HSE06 run on NaCuO2 (Cmcm, No. 63) finished: calculated least direct gap = 2.85 eV
HSE06 run on NaHfON (P21/m, No. 11) finished: calculated least direct gap = 4.31 eV
HSE06 run on Cu2As4S3Cl2 (P21/m, No. 11) finished: calculated least direct gap = 2.63 eV
HSE06 run on BaCaGe (Pnma, No. 62) finished: calculated least direct gap = 0.64 eV
HSE06 run on half-Heusler LiMgP finished: calculated least direct gap = 3.29 eV
HSE06 run on RbAu2NbS4 (I222, No. 23) finished: calculated least direct gap = 1.50 eV
HSE06 run on Ba2PtH6 (I4/mmm, No. 139) finished: calculated least direct gap = 2.04 eV, density = 5.90 g/cm³, energy above competing phases = 78 meV/atom